First-principles data

When Co in an interstitial position in O66.67Hf33.33 glass (EF = E_VBM, μ_Co = E(fcc Co) per atom, average over sites) is calculated with r²SCAN (remark: the same calculation in HSE06 failed its lab check; a learned potential made the glass), the E_f (q = +4) is -3.80 eV, the E_f (q = +3) is -3.80 eV, the E_f (q = +2) is -3.05 eV, the E_f (q = +1) is -0.68 eV and the E_f (q = 0) is 2.86 eV. We ran HSE06 on interstitial N in amorphous AlN (mean over sites, Fermi level at the valence band's top, against N2 molecules) (remark: this method failed its lab check in oxides; a learned potential made the glass) and found that its E_f (q = +1) is 0.78 eV, its E_f (q = 0) is 1.79 eV, its E_f (q = -1) is 2.95 eV, its E_f (q = -2) is 5.86 eV and its E_f (q = -3) is 7.98 eV. When a substitutional Sn impurity at the Si site in O66.67Hf16.67Si16.67 glass (site-mean value, EF = 0 eV relative to the VBM, reservoirs gray Sn (α phase) and Si) is calculated with r²SCAN (remark: the same calculation in HSE06 failed its lab check; a learned potential made the glass), the E_f (q = +1) is 4.89 eV, the E_f (q = 0) is 4.79 eV, the E_f (q = -1) is 8.00 eV and the E_f (q = -2) is 10.54 eV. When Cl on O's site in amorphous SnO2 (mean over sites, Fermi level at the valence band's top, against Cl2 molecules and O2 molecules) is calculated with HSE06 (remark: this method failed its lab check; a learned potential made the glass), the E_f (q = +1) is -0.53 eV. When F on O's site in amorphous Al2O3 (mean over sites, Fermi level at the valence band's top, against F2 molecules and O2 molecules) is calculated with r²SCAN (remark: the same calculation in HSE06 failed its lab check; a learned potential made the glass), the E_f (q = +1) is -2.12 eV, the E_f (q = 0) is 2.37 eV and the E_f (q = -1) is 5.95 eV.